{"formula": "calcium magnesium telluride (CaMgTe2)", "sg": "R-3m", "case": "conduction-band electrons", "xc": "r2SCAN + spin-orbit coupling", "900 K Seebeck coefficient when doped to 1e+18 carriers per cubic centimeter [uV/K]": -683, "900 K Seebeck coefficient when doped to 1e+19 carriers per cubic centimeter [uV/K]": -485, "900 K Seebeck coefficient when doped to 1e+20 carriers per cubic centimeter [uV/K]": -293, "900 K Seebeck coefficient when doped to 1e+21 carriers per cubic centimeter [uV/K]": -129}
{"formula": "Ag(XeF2)2(PF6)", "sg": "I4/mcm", "case": "holes", "xc": "HSE06 + spin-orbit coupling", "900 K Seebeck coefficient when doped to 1e+18 carriers per cubic centimeter [uV/K]": 714, "900 K Seebeck coefficient when doped to 1e+19 carriers per cubic centimeter [uV/K]": 516, "900 K Seebeck coefficient when doped to 1e+20 carriers per cubic centimeter [uV/K]": 318, "900 K Seebeck coefficient when doped to 1e+21 carriers per cubic centimeter [uV/K]": 124}
{"formula": "strontium tantalum vanadium oxide (SrTa2V2O11)", "sg": "Cm", "case": "conduction-band electrons", "xc": "r2SCAN + spin-orbit coupling", "900 K Seebeck coefficient when doped to 1e+18 carriers per cubic centimeter [uV/K]": -701, "900 K Seebeck coefficient when doped to 1e+19 carriers per cubic centimeter [uV/K]": -503, "900 K Seebeck coefficient when doped to 1e+20 carriers per cubic centimeter [uV/K]": -310, "900 K Seebeck coefficient when doped to 1e+21 carriers per cubic centimeter [uV/K]": -148}
{"formula": "ordered In0.5Al0.5BO3", "sg": "R-3", "case": "positive charge carriers (holes)", "xc": "HSE06 + spin-orbit coupling", "900 K Seebeck coefficient when doped to 1e+18 carriers per cubic centimeter [uV/K]": 893, "900 K Seebeck coefficient when doped to 1e+19 carriers per cubic centimeter [uV/K]": 695, "900 K Seebeck coefficient when doped to 1e+20 carriers per cubic centimeter [uV/K]": 496, "900 K Seebeck coefficient when doped to 1e+21 carriers per cubic centimeter [uV/K]": 298}
{"formula": "copper phosphide (Cu2P7)", "sg": "C2/m", "case": "conduction-band electrons", "xc": "HSE06 + spin-orbit coupling", "900 K Seebeck coefficient when doped to 1e+18 carriers per cubic centimeter [uV/K]": -654, "900 K Seebeck coefficient when doped to 1e+19 carriers per cubic centimeter [uV/K]": -458, "900 K Seebeck coefficient when doped to 1e+20 carriers per cubic centimeter [uV/K]": -265, "900 K Seebeck coefficient when doped to 1e+21 carriers per cubic centimeter [uV/K]": -100}
{"formula": "strontium lanthanum tantalum nitride (Sr2LaTaN4)", "sg": "Pmn21", "case": "conduction-band electrons", "xc": "r2SCAN + spin-orbit coupling", "900 K Seebeck coefficient when doped to 1e+18 carriers per cubic centimeter [uV/K]": -671, "900 K Seebeck coefficient when doped to 1e+19 carriers per cubic centimeter [uV/K]": -473, "900 K Seebeck coefficient when doped to 1e+20 carriers per cubic centimeter [uV/K]": -278, "900 K Seebeck coefficient when doped to 1e+21 carriers per cubic centimeter [uV/K]": -106}
{"formula": "Ag2InBSe4", "sg": "I-4", "case": "positive charge carriers (holes)", "xc": "HSE06 + spin-orbit coupling", "900 K Seebeck coefficient when doped to 1e+18 carriers per cubic centimeter [uV/K]": 768, "900 K Seebeck coefficient when doped to 1e+19 carriers per cubic centimeter [uV/K]": 570, "900 K Seebeck coefficient when doped to 1e+20 carriers per cubic centimeter [uV/K]": 372, "900 K Seebeck coefficient when doped to 1e+21 carriers per cubic centimeter [uV/K]": 179}
{"formula": "barium calcium silicide (BaCaSi)", "sg": "Pnma", "case": "positive charge carriers (holes)", "xc": "HSE06 + spin-orbit coupling", "900 K Seebeck coefficient when doped to 1e+18 carriers per cubic centimeter [uV/K]": -160, "900 K Seebeck coefficient when doped to 1e+19 carriers per cubic centimeter [uV/K]": 388, "900 K Seebeck coefficient when doped to 1e+20 carriers per cubic centimeter [uV/K]": 347, "900 K Seebeck coefficient when doped to 1e+21 carriers per cubic centimeter [uV/K]": 167}